DFT results

r2SCAN gives interstitial N in titanium orthosilicate [F-43m] (remark: with one O atom pushed out of its site) a volume change on inserting one N atom of -17.2 Å3.